Simulation summary

| compound | symmetry | case | functional | remark | result | experiment |
|---|---|---|---|---|---|---|
| Li4RhO4 | I4/m | - | SevenNet-l3i5 (machine-learned potential) | - | VRH shear modulus G 22.67 GPa; Hill-averaged Young's modulus 59.85 GPa; c11 72.52 GPa; c12 33.77 GPa; c13 52.68 GPa; c33 97.30 GPa | - |
| CuNiO2 | C2/m | - | PBEsol+SOC | - | N(E) within ~0.4 eV of EF 0.510 states/eV per atom; highest spin moment of any atom 0.767 μ_B; magnitude of the largest atomic orbital magnetic moment 0.055 μ_B | - |
| ordered Al0.25In0.25Ga0.5Sb0.75As0.25 | Cm | - | HSE06 | - | calculated min. direct gap 0.798 eV; direction-averaged hole mass mh (harmonic mean) 0.111 m_e | - |
| WRu2Zn | Fm-3m | at p = 2.5 GPa | PET-OMat-S (machine-learned potential) | - | cell volume per atom 14.2 Å3/atom | - |
| BaLaAgTe2S | Cmcm | - | HSE06+SOC | - | intrinsic Seebeck coefficient at 900 K -99 uV/K | - |
| Si2BP | I-42d | free holes | HSE06+SOC | - | S at carrier concentration 1e+18 cm⁻³ and T = 300 K 485 uV/K; S at carrier concentration 1e+19 cm⁻³ and T = 300 K 291 uV/K; S at carrier concentration 1e+20 cm⁻³ and T = 300 K 129 uV/K; S at carrier concentration 1e+21 cm⁻³ and T = 300 K 43 uV/K | - |
| La2CoCrO6 | R-3 | - | r²SCAN+U and HSE06 | - | ε_inf 5.42; ε_ionic 17.7; index of refraction (n) 2.33; Δn 0.045; sub-bandgap reflectance 0.159; optical polarizability 16.3 Å³ per formula unit | - |
| KCdCO3H | P-6m2 | - | r2SCAN | doubtful | direction-averaged hole mass mh (harmonic mean) 4.050 m_e | - |
| Na2CaP2O7 | P-1 | V_Na^0 defect (4-fold site), supercell size: 48 atoms, reference: pure elements | PBEsol | - | ΔEf 4.57 eV | - |
| HfRhPdGa | F-43m | - | r2SCAN | - | density of states at the Fermi level 0.59 per eV per atom | - |
| Ag2CdSiSe3S | Cm | V_Si defect, at the chemical potential limit most favorable to the defect | r²SCAN+rVV10 with HSE06 band edges | - | formation energy (charge +2, Fermi level at VBM) 1.51 eV; formation energy (charge +1, Fermi level at VBM) 1.97 eV; formation energy (charge -1, Fermi level at VBM) 2.95 eV; formation energy (charge -2, Fermi level at VBM) 4.03 eV; formation energy (charge -3, Fermi level at VBM) 5.81 eV; formation energy (charge -4, Fermi level at VBM) 7.74 eV | - |
| InUCl4 | C2/c | - | HSE06 | - | calculated minimum direct energy gap 2.88 eV | - |
| η2-CuAl | C2/m | - | r2SCAN | - | calculated density 5.49 g/cm³; E_compound − E_competing phases -13 meV per atom; cohesive energy 3.98 eV per atom; total DOS at the Fermi energy 0.19 per eV per atom | density 5.31 g/cm³ (η) |
| BiCoIrO6 | P42nm | temperature: 300 K | r²SCAN+U | - | upper cut-off frequency enclosing 50% of the integrated spectral thermal conductivity κ(ω) 60 cm⁻¹; upper cut-off frequency enclosing 90% of the integrated spectral thermal conductivity κ(ω) 130 cm⁻¹ | - |
| hexagonal MoP | - | +2.4% uniaxial strain parallel to [1-100] | r²SCAN+SOC | - | N(E) within ~0.2 eV of EF 0.403 states/eV per atom; mean carrier speed at the Fermi energy 6.008 10⁵ m/s; strain energy Es 7.415 meV per atom; uniaxial normal stress (compression negative) 6.894 GPa | - |
| langasite-type Ca3Al3NbSi2O14 | - | V_O defect, Wyckoff position 2d (1/3, 2/3, 0.78) | HSE06 | further charges may be stable | (0/2+) transition level above the valence band 3.98 eV; (0/2+) transition level below the conduction band 1.61 eV | - |